{"compound": "rock-salt InN", "method": "HSE06 with spin–orbit coupling", "intrinsic S at 600 K [uV/K]": -387, "intrinsic S at 900 K [uV/K]": -213}
{"compound": "Au2 Hf1 Te3", "space_group": "C2/m, monoclinic", "method": "r2SCAN with spin–orbit coupling", "remark": "The undoped crystal's own electrons and holes change the coefficient by 10 μV/K or more up to 10¹⁹ per cm³ at 600 K and up to 10²⁰ at 900 K, and the second set's often at heavier doping and lower temperature too. Those values, of which some even have their sign reversed, hang on the gap, and on giving electrons and holes the same relaxation time. r2SCAN usually makes a gap too narrow. HSE06 gives these bands a gap of 0.71 eV", "intrinsic S at 300 K [uV/K]": -60, "intrinsic S at 600 K [uV/K]": -72, "intrinsic S at 900 K [uV/K]": -63}
{"compound": "Ca6Au5Bi", "space_group": "Cmmm", "method": "r2SCAN", "σ_abs/V for a small spherical nanoparticle in water at λ = 400–700 nm [μm²/μm³]": 34, "σ_abs/V for a small spherical nanoparticle in water at λ = 700–1350 nm [μm²/μm³]": 5.8}
{"compound": "spinel MgSc2Se4", "space_group": "Fd-3m", "method": "r2SCAN+rVV10, without spin-orbit coupling, at 300 K", "conduction-band density of states effective mass [m_0]": 0.53, "m*_DOS,h [m_0]": 1.93}
{"compound": "N2 Sc1 Ta1", "space_group": "P6₃/mmc, hexagonal", "method": "r2SCAN", "DOS at the Fermi level (SOC included) [per eV per atom]": 0.006, "atomization energy per atom with SOC [eV atom⁻¹]": 7.14}
{"compound": "Na5 Np1 O6", "space_group": "C2/m, monoclinic", "method": "r2SCAN with spin–orbit coupling", "remark": "The undoped crystal's own electrons and holes change the coefficient by 10 μV/K or more up to 10¹⁹ per cm³ at 900 K, and the second set's often at heavier doping and lower temperature too. Those values hang on the gap, and on giving electrons and holes the same relaxation time. r2SCAN usually makes a gap too narrow. HSE06 gives these bands a gap of 2.94 eV; The holes are so heavy that they may hop rather than move in bands, which the calculation assumes", "intrinsic carrier concentration n_i at T = 600 K [cm^-3]": 6.2e+16, "intrinsic carrier concentration n_i at T = 900 K [cm^-3]": 3.8e+18}
{"compound": "Ir7 Mg4 P6", "space_group": "Im-3m, cubic", "method": "r2SCAN", "reflectivity for light of wavelength 450 nm [%]": 48, "reflectivity for light of wavelength 550 nm [%]": 50, "reflectivity for light of wavelength 633 nm [%]": 48, "reflectivity for light of wavelength 650 nm [%]": 47}
{"compound": "As1 P1 Si2", "space_group": "R3m, rhombohedral", "method": "rev-vdW-DF2", "volume per atom [Å³/atom]": 21.7}
{"compound": "Ba1 Ga3 Mg9", "space_group": "C2/m, monoclinic", "method": "r2SCAN", "volume per atom [Å³/atom]": 22.6}
{"compound": "Hf1 O4 Zr1", "space_group": "Pc, monoclinic", "system": "(Al_Hf–Sr_Hf) defect complex, chemically ordered alloy", "method": "PBE0", "binding energy ((Al_Hf-Sr_Hf)⁻³ from Al_Hf⁻¹ + Sr_Hf⁻², isolated defects minus complex) [eV]": 0.12}
{"compound": "Fr2MnI2Cl4", "space_group": "I4/mmm", "system": "+1% biaxial strain in the (001) plane", "method": "HSE06", "volume per atom [Å³/atom]": 36.7}
{"compound": "ramsdellite TiO2", "space_group": "Pnma", "system": "electrons", "method": "HSE06 with spin–orbit coupling", "largest ratio of power factor to scattering time at 300 K [×10¹⁰ W/(m K² s)]": 16, "largest ratio of power factor to scattering time at 600 K [×10¹⁰ W/(m K² s)]": 38, "largest ratio of power factor to scattering time at 900 K [×10¹⁰ W/(m K² s)]": 50}